Simulation summary

Calculations on CoHO2 in Pnma with r2SCAN+rVV10 yield a volume of the conventional unit cell (16 atoms) of 123.2 Å³.

Calculations on Mg2SeTe in R3m with PET-MAD-S 1.6+D3(BJ) (machine-learned potential) yield a unit-cell volume (hexagonal axes) of 352.1 Å³ and a number of atoms in the cell of 12.

With r²SCAN, we obtain for CdTiO3 in R3c a unit-cell volume (hexagonal axes, Z = 6) of 339.2 Å³.

Calculations on Ca5Se6Sr in C2/m with r²SCAN yield a unit cell volume of 648.6 Å³, a number of formula units Z of 2 and a volume per atom of 27.03 Å³.

With HSE, we obtain for F5Mn2 in P-1 a unit cell volume of 189.8 Å³ and a number of formula units Z of 2.

With GFN1-xTB (tight binding), we obtain for rock-salt CTi a unit cell volume (Z = 4) of 78.38 Å³.

Calculations on ordered GaTe0.25Se0.375S0.375 in P3m1 with PBE+D3(BJ) yield a cell volume V of 393.5 Å³ and a number of atoms in the cell of 16.

With MACE-MPA-0 (machine-learned potential), we obtain for Mn2Nb2O7 in C2/m (remark: not the ground state) a unit cell volume (Z = 2) of 326.3 Å³.

With OFR2, we obtain for CuZn2Al in Pmm2 a volume of the unit cell of 53.72 Å³ and a number of atoms in the cell of 4.

With optB86b-vdW, we obtain for C2N2NbTi3 in P4mm a volume of the conventional unit cell (Z = 1) of 81.27 Å³.

With EAM (force field), we obtain for hcp Ag in P63/mmc a cell volume of 34.20 Å³ and a number of atoms in the cell of 2.

With r²SCAN, we obtain for bcc Sb a unit cell volume of 53.86 Å³ and a number of atoms in the cell of 2.

With PBE+D3, we obtain for Al2GaInO6 in R3 a cell volume (hexagonal axes) of 298.5 Å³, a number of formula units Z of 3 and a volume per atom of 9.951 Å³.

Calculations on AgBr7Rb2 in I4/mmm with HSE yield a volume of the unit cell of 749.1 Å³ and a number of formula units Z of 2.

With GGA-PBEsol, we obtain for CaCdSi in Cmcm a cell volume V (12 atoms) of 269.5 Å³ and a volume per atom of 22.46 Å³.

With r2SCAN+rVV10, we obtain for CdO3Po in Pnma a unit cell volume of 281.6 Å³ and a number of atoms in the cell of 20.

Calculations on CoIrOs in P-3m1 with GGA-PBEsol yield a volume of the unit cell of 155.9 Å³ and a number of formula units Z of 4.

Calculations on F12Mn3N in Im-3m with PBE+U yield a unit cell volume (32 atoms) of 446.7 Å³.

Calculations on Ga2GeTe4 in R-3m with rVV10 yield a unit cell volume (hexagonal axes, Z = 3) of 600.2 Å³ and a volume per atom of 28.58 Å³.

With r²SCAN, we obtain for Hf2SbTi in Cmcm a volume of the conventional unit cell of 324.5 Å³, a number of atoms in the cell of 16 and a volume per atom of 20.28 Å³.

With r²SCAN, we obtain for GdMg3Tl2Y2Zn in Amm2 a cell volume V (18 atoms) of 442.6 Å³ and a volume per atom of 24.59 Å³.

Calculations on Cu2TiN2 in P-3m1 with HSE yield a unit-cell volume of 50.88 Å³ and a number of formula units Z of 1.

With PET-MAD-S 1.6+D3(BJ) (machine-learned potential), we obtain for As2S3 in P-1 a volume of the conventional unit cell of 493.4 Å³ and a number of atoms in the cell of 20.

Calculations on Co3Ru3Ta2 in Fmmm with r²SCAN yield a conventional cell volume of 421.9 Å³ and a number of atoms in the cell of 32.